## PtVTi2 (No. 40)
DFT-r2SCAN results
density of states at the Fermi level with spin-orbit coupling: 0.82 per eV per atom
binding energy per atom relative to free atoms (SOC included): 5.42 eV per atom

## Im-3m V(100) on P4/nmm BaZrN2(001)
r²SCAN+rVV10 results
closest atomic contact across the interface: 1.98 angstrom
interface dipole (ID): 3.24 eV

## zinc-blende SiGe (F-43m), Ge vacancy, an ordered alloy
DFT-HSE06 results
remark: v_Ge(-1) can rearrange into a lower defect; v_Ge(-2) can rearrange into a lower defect
(−/2−) level relative to the valence band maximum: 0.81 eV
(−/2−) level's depth below the conduction band minimum: 0.28 eV

## Ga2AlInTeSe3 (No. 8), +0.8% biaxial strain in the (100) plane
rVV10 results
minimum optical phonon frequency ω_min at the Γ point (imaginary modes negative): 44.41 cm^-1

## In2RuLa8 (No. 12)
DFT-r2SCAN results
heat of formation: -0.36 eV per atom

## Ca2Ge (100) [Pnma]/Si2N2O (010) [Cmc21] interface
r²SCAN+rVV10 with HSE06 band edges results
valence band lineup (Ca2Ge measured from Si2N2O): 3.69 eV
conduction band lineup (Ca2Ge measured from Si2N2O): -2.27 eV

## Na2TiSe3 (Imm2)
DFT-r2SCAN results
remark: doubtful
harmonic average of the effective mass of holes over crystal directions: 1.097 m_0

## Ba3SrMg4F16 (Cm)
DFT-r2SCAN results
vibrational Helmholtz energy A_vib at 50 K: 47 meV atom⁻¹
vibrational Helmholtz energy A_vib at 100 K: 45 meV atom⁻¹
vibrational Helmholtz energy A_vib at 200 K: 31 meV atom⁻¹
vibrational Helmholtz energy A_vib at 298 K: 9 meV atom⁻¹
vibrational Helmholtz energy A_vib at 600 K: -100 meV atom⁻¹
vibrational Helmholtz energy A_vib at 1000 K: -302 meV atom⁻¹